NbMoS2Se2 (Pm)
functional: GFN1-xTB (tight binding)
cell volume V (6 atoms): 102.9 Å³

Ni2CuSn2 (P3m1)
functional: r²SCAN
volume of the unit cell (5 atoms): 78.63 Å³

RbKTiCl6 (I-4)
functional: r²SCAN
cell volume V: 487.7 Å³
number of formula units Z: 2
volume per atom: 27.09 Å³

ZrTa2 (P-3m1)
functional: r²SCAN+D4
cell volume (3 atoms): 58.26 Å³
volume per atom: 19.42 Å³

BaCu8P4 (I4/m)
functional: r²SCAN
unit cell volume: 394.7 Å³
number of atoms in the cell: 26
volume per atom: 15.18 Å³

TaMnRuAl (P4mm)
functional: r²SCAN
unit cell volume: 57.68 Å³
number of formula units Z: 1

Cu2SnCl6 (R-3)
functional: rVV10
volume of the conventional unit cell (hexagonal axes, 27 atoms): 631.1 Å³

corundum-type vanadium sesquioxide (R-3c)
functional: r²SCAN+rVV10
unit-cell volume (hexagonal axes): 294.6 Å³
number of formula units Z: 6